orthorhombic K4Nb2S11 [Pca21, #29] | HSE06+D3 | unit cell volume 1657 Å³ | number of formula units Z 4 | volume per atom 24.37 Å³